According to r2SCAN+rVV10, K$_{6}$BrCl$_{5}$ (C2/m) has an enthalpy of formation of -2.2 eV per atom.
As measured, CrH (P63/mmc) has a formation enthalpy of -6 kJ/mol (298 to 423 K). According to revPBE+D3, hexagonal chromium(I) hydride (P6$_{3}$/mmc) has an enthalpy of formation of -0.1 eV per atom.
At the r2SCAN+rVV10 level, ZnBi (P6$_{3}$/mmc) shows an enthalpy of formation of 0.1 eV per atom.
At the rVV10 level, C$_{3}$H$_{7}$NO$_{2}$Se (P2$_{1}$2$_{1}$2$_{1}$) shows an enthalpy of formation of -0.4 eV per atom.
According to LDA, MoReIrGe (F$\bar{4}$3m) has an enthalpy of formation of 0.2 eV per atom.
At the vdW-DF-cx level, Ba3SiAlSn2 (Imm2) (remark: doubtful: it includes the strain energy of another functional's geometry) shows an enthalpy of formation of -0.6 eV per atom.
According to r2SCAN, PrPtSb (P6$_{3}$mc) has an enthalpy of formation of -1.3 eV per atom.
At the r2SCAN+rVV10 level, Cs$_{6}$InSb$_{3}$ (P2$_{1}$/m) shows an enthalpy of formation of -0.6 eV per atom.
According to r2SCAN, Y$_{3}$Os (Pnma) has an enthalpy of formation of -0.2 eV per atom.
At the r2SCANh level, NaBaP$_{3}$O$_{9}$ (P2$_{1}$2$_{1}$2$_{1}$) shows an enthalpy of formation of -2.7 eV per atom.
According to r2SCAN+rVV10, Sc$_{6}$Sn$_{2}$O (P$\bar{3}$m1) has an enthalpy of formation of -1.2 eV per atom.
At the rev-vdW-DF2 level, SbTeS4 (P2/m) shows an enthalpy of formation of -0.1 eV per atom.
According to r2SCAN, Na$_{3}$Nd$_{2}$ErS$_{6}$ (C2/m) has an enthalpy of formation of -2.1 eV per atom.
At the HSE06 level, CaZr$_{4}$N$_{5}$ (I4/m) shows an enthalpy of formation of -1.7 eV per atom.
According to r2SCAN, Pb$_{7}$BiTe$_{8}$ (Fm$\bar{3}$m) has an enthalpy of formation of -0.4 eV per atom.
According to r2SCAN, ordered ScGe$_{0.5}$Si$_{0.5}$ (P2$_{1}$/m) has an enthalpy of formation of -0.9 eV per atom.
At the HSE06 level, Pd3AuInSn (P3m1) shows an enthalpy of formation of -0.6 eV per atom.
According to r2SCAN, Ag$_{5}$ScF$_{8}$ (C2) has an enthalpy of formation of -2.0 eV per atom.
According to r2SCAN+U+rVV10, FeGeF$_{7}$ (P4$_{2}$/mmc) has an enthalpy of formation of -2.4 eV per atom.
According to PET-OMAD-S (machine-learned potential), Pd$_{2}$Ag$_{2}$Al (I4/mmm) has an enthalpy of formation of -0.5 eV per atom.
According to r2SCAN+rVV10, C$_{20}$H$_{20}$Cl$_{2}$MnN$_{4}$O$_{2}$ (P$\bar{1}$) has an enthalpy of formation of -0.2 eV per atom.
According to r2SCAN, CsAs$_{2}$Te$_{4}$ (P1) has an enthalpy of formation of -0.3 eV per atom.
According to PBEsol, WPtHg (P4/nmm) has an enthalpy of formation of -0.1 eV per atom.
According to r2SCAN, AgAl$_{2}$ (P3m1) has an enthalpy of formation of 0.0 eV per atom.